PSI (space group P2₁/c) was studied in rev-vdW-DF2, where its volume of the unit cell equals 334.0 Å³ and its number of formula units Z equals 4.